Simulation summary

Ho₂Cu(SO₄)₂(TeO₃)₂ (space group P1̄), (011) facet, outermost layer a half layer of O, subsurface a half layer of S₂O₂, O, a half layer of O and Ho / DFT-r2SCAN / surface energy σ 0.48 J m-2
Cu₂InSn (space group Pmmn), (100) facet, 4.1 Å film / DFT-HSE06 (remark: doubtful: it includes the strain energy of another functional's geometry) / surface energy σ 0.85 J m-2
Sc₂Cu₅Ga₃ (space group R3̄m), (0001) facet / DFT-r2SCAN / surface energy σ 1.24 J m-2
Sc₂AuGa₂ (space group P4/mbm), (100) facet, outermost layer Sc, subsurface Ga / DFT-r2SCAN / surface energy σ 1.56 J m-2
Ge₂Se (space group Cmmm), (001) facet / DFT-r2SCAN / surface energy σ 0.58 J m-2
MgMnO₃ (space group R3c), (112̄3) facet / DFT-r2SCAN / surface energy σ 1.66 J m-2
Sc₆CN₂ (space group C2/m), (201̄) facet, outermost layer 3 Sc, subsurface CN₂ / DFT-r2SCAN / surface energy σ 1.42 J m-2
BeMoN₂ (space group P6₃mc), (202̄1) facet / r2SCAN+rVV10 (remark: may be polar) / surface energy σ 2.86 J m-2
U₃Ge (space group Pm3̄m), (100) facet / DFT-r2SCAN / surface energy σ 1.55 J m-2
Fe₅Ga₃Ge₂ (space group Cmcm), (111) facet / DFT-r2SCAN / surface energy σ 1.48 J m-2
Rb₂SrSn₂Se₄ (space group C2/m), (010) facet, 8.4 Å film / DFT-HSE06 / surface energy σ 0.24 J m-2
Ir₃Si₂ (space group P3̄m1), (0001) facet, outermost layer Ir, subsurface Si / DFT-r2SCAN / surface energy σ 2.38 J m-2
Hf₄C₃N (space group I4/mmm), (001) facet / DFT-r2SCAN / surface energy σ 1.82 J m-2
ordered Mg₀.₇₅Hg₀.₂₅S (space group Pmn2₁), (110) facet, outermost layer HgS, subsurface MgS / DFT-r2SCAN / surface energy σ 0.51 J m-2
PbZnO₃ (space group R3̄), (101̄7) facet / r2SCAN+rVV10 / surface energy σ 0.97 J m-2
corundum-type Ti₂O₃, (112̄0) facet / DFT-r2SCAN / surface energy σ 1.45 J m-2
AlPO₄ (space group P2), (101̄) facet / DFT-r2SCAN / surface energy σ 0.72 J m-2
Lu₆Al₂C (space group Fm3̄m), (110) facet / r2SCAN+rVV10 / surface energy σ 1.60 J m-2
Sr5Ta2O10 (space group Cmc21), (001) surface / DFT-r2SCAN (remark: may be polar) / surface energy σ 1.45 J m-2
BaPt₂P (space group I4₁/amd), (101) facet, outermost layer a half layer of Pt, subsurface Ba / r2SCAN+rVV10 / surface energy σ 1.03 J m-2
KCd₄As₃ (space group R3̄m), (101̄1) facet, outermost layer a half layer of K, subsurface Cd / r2SCAN+rVV10 / surface energy σ 0.56 J m-2
MnHfO₃ (space group R3̄), (0001) facet, outermost layer Mn, subsurface 3 O / r2SCAN+U / surface energy σ 0.78 J m-2
Y₄Pd₃Al₁₆ (space group P4/mmm), (101) facet / DFT-r2SCAN / surface energy σ 1.38 J m-2
Ac₂MgHfTe₆ (space group P2₁/c), (100) facet / r2SCAN+rVV10 / surface energy σ 0.61 J m-2